Calculated properties

At the PBEsol+DMFT at 600 K with a fixed double counting, paramagnetic level, Pd₂FeSe₂ (Ibam, orthorhombic) (double counting: fixed, bands: pbesol, kelvin: 600) shows a DMFT gap in the paramagnetic phase of 0.0 eV, a mass enhancement m*/m from DFT+DMFT of 1.68, a Sommerfeld coefficient γ per formula unit from DMFT of 9.3 mJ/(mol K²), a largest long-time local moment (z component, paramagnetic DMFT) of 0.62 μB and a largest equal-time local moment along one axis in DMFT of 1.90 μB. At the PBEsol+DMFT at 600 K with a fixed double counting, paramagnetic level, Ga₆Co₇Cr₃ (P-4m2, tetragonal) (double counting: fixed, kelvin: 600) shows a DMFT gap in the paramagnetic phase of 0.0 eV, a mass enhancement m*/m from DFT+DMFT of 2.30, a Sommerfeld coefficient γ per formula unit from DMFT of 132.6 mJ/(mol K²), a local magnetic moment at long times in dynamical mean-field theory of 1.70 μB and an instantaneous on-site magnetic moment m_inst (DMFT) of 2.57 μB. According to PBEsol+DMFT at 600 K, paramagnetic, Hf₃CrN₃ (P4/mmm, tetragonal) (double counting: following, bands: pbesol, kelvin: 600) has a DMFT gap in the paramagnetic phase of 0.0 eV, a mass enhancement m*/m from DFT+DMFT of 2.31, a Sommerfeld coefficient γ per formula unit from DMFT of 16.1 mJ/(mol K²), a local magnetic moment at long times in dynamical mean-field theory of 1.29 μB and an instantaneous on-site magnetic moment m_inst (DMFT) of 2.27 μB. According to PBEsol+DMFT at 600 K with a fixed double counting, paramagnetic, In₃NbTi₄ (Cmmm, orthorhombic) (double counting: fixed, bands: pbesol, kelvin: 600) has a DMFT gap in the paramagnetic phase of 0.0 eV, a mass enhancement m*/m from DFT+DMFT of 1.20, a Sommerfeld coefficient γ per formula unit from DMFT of 9.5 mJ/(mol K²), a largest long-time local moment (z component, paramagnetic DMFT) of 0.10 μB and a largest equal-time local moment along one axis in DMFT of 1.70 μB. At the r2SCAN+DMFT at 600 K with a fixed double counting, paramagnetic level, L21 GaNbCo₂ (double counting: fixed, kelvin: 600) shows a DMFT gap in the paramagnetic phase of 0.0 eV. According to r2SCAN+DMFT at 600 K with a fixed double counting, paramagnetic, Al₃Mn₄Ti₂ (P-3m1, trigonal) (double counting: fixed, kelvin: 600) has a DMFT gap in the paramagnetic phase of 0.0 eV and a largest equal-time local moment along one axis in DMFT of 2.34 μB. According to PBEsol+DMFT at 600 K with a fixed double counting, paramagnetic, Ta₄TiSe₅S₃ (P6₃mc, hexagonal) (double counting: fixed, bands: pbesol, kelvin: 600) has a DMFT gap in the paramagnetic phase of 0.0 eV, a mass enhancement m*/m from DFT+DMFT of 2.00, a Sommerfeld coefficient γ per formula unit from DMFT of 19.4 mJ/(mol K²), a largest long-time local moment (z component, paramagnetic DMFT) of 0.75 μB and a largest equal-time local moment along one axis in DMFT of 1.60 μB. According to r2SCAN+DMFT at 600 K with a fixed double counting, paramagnetic, Fe3NiSi (R3m) (double counting: fixed, bands: r2scan, kelvin: 600) has a DMFT gap in the paramagnetic phase of 0.0 eV, a largest long-time local moment (z component, paramagnetic DMFT) of 2.30 μB and a largest equal-time local moment along one axis in DMFT of 2.60 μB. At the PBEsol+DMFT at 600 K, paramagnetic level, Nb₈Cr₂O₇ (I4/mmm, tetragonal) (double counting: following, bands: pbesol, kelvin: 600) shows a DMFT gap in the paramagnetic phase of 0.0 eV, a mass enhancement m*/m from DFT+DMFT of 1.17, a Sommerfeld coefficient γ per formula unit from DMFT of 14.5 mJ/(mol K²), a local magnetic moment at long times in dynamical mean-field theory of 0.15 μB and an instantaneous on-site magnetic moment m_inst (DMFT) of 1.84 μB. According to PBEsol+DMFT at 600 K with a fixed double counting, paramagnetic, Cr2AuC (P63/mmc) (double counting: fixed, bands: pbesol, kelvin: 600) has a DMFT gap in the paramagnetic phase of 0.0 eV, a mass enhancement m*/m from DFT+DMFT of 1.90, a Sommerfeld coefficient γ per formula unit from DMFT of 21.0 mJ/(mol K²), a largest long-time local moment (z component, paramagnetic DMFT) of 0.90 μB and a largest equal-time local moment along one axis in DMFT of 2.24 μB. At the r2SCAN+DMFT at 600 K with a fixed double counting, paramagnetic level, AlV₄C₃ MAX phase (P6₃/mmc, hexagonal) shows a DMFT gap in the paramagnetic phase of 0.0 eV, a mass enhancement m*/m from DFT+DMFT of 1.19, a Sommerfeld coefficient γ per formula unit from DMFT of 8.2 mJ/(mol K²), a largest equal-time local moment along one axis in DMFT of 1.75 μB and a largest long-time local moment (z component, paramagnetic DMFT) of 0.09 μB. According to PBEsol+DMFT at 600 K with a fixed double counting, paramagnetic, CoNi2 (P-3m1) (double counting: fixed, kelvin: 600) has a DMFT gap in the paramagnetic phase of 0.0 eV, a mass enhancement m*/m from DFT+DMFT of 2.10, a Sommerfeld coefficient γ per formula unit from DMFT of 53.5 mJ/(mol K²), a largest long-time local moment (z component, paramagnetic DMFT) of 0.90 μB and a largest equal-time local moment along one axis in DMFT of 1.66 μB.